DFT results

Compound; Symmetry; System; Theory; Remark; Result
trigonal Zn3MgSe3Te; P3m1, no. 156; -0.5% equibiaxial strain in (11-20); DFT-r2SCAN; -; volume 24.9 Å³ per atom
hexagonal ZnNb4GeC2; P-6m2, no. 187; -; DFT-r2SCAN; -; "wavelength (dip in reflectance) 480 nm; reflectance (dip in reflectance) 45 %"
InSe (0001) (P63/mmc) with an AgAlSe2 (101) (I-42d) overlayer; -; -; r²SCAN+rVV10 with HSE06 band edges; -; "valence offset (film less substrate) -0.200 eV; conduction offset (film less substrate) 0.990 eV"
Ba2SmReO6; Fm-3m; (100) surface, ending in SmReO4 over O; DFT-r2SCAN; -; work function 2.70 eV
orthorhombic Al5P3S3; Pmm2, no. 25; -; DFT-r2SCAN; -; "refractive indices for light polarised (along a) 2.424; refractive indices for light polarised (along b) 2.375; refractive indices for light polarised (along c) 2.404"
orthorhombic Rh6Mg5Er; Cmmm, no. 65; -; DFT-r2SCAN; -; volume 15.4 Å³ per atom
CuBr (100) (F-43m) with an InGaAs2 (001) (P-4m2) [zincblende (100)] overlayer, fit 2; -; -; DFT-HSE06; not checked against measurements; "valence offset (film less substrate) 0.01 eV; conduction offset (film less substrate) -1.59 eV"
Ba2Ca2P2S; I4/mmm; electrons; r²SCAN+SOC; The undoped crystal's own electrons and holes change the coefficient by 10 μV/K or more up to 10¹⁸ per cm³ at 900 K, and the second set's often at heavier doping and lower temperature too. Those values hang on the gap, and on giving electrons and holes the same relaxation time. r2SCAN usually makes a gap too narrow. HSE06 gives these bands a gap of 1.13 eV; "Seebeck coefficient at 900 K (doping 1e+18 per cm³) -366 μV/K; Seebeck coefficient at 900 K (doping 1e+19 per cm³) -346 μV/K; Seebeck coefficient at 900 K (doping 1e+20 per cm³) -170 μV/K"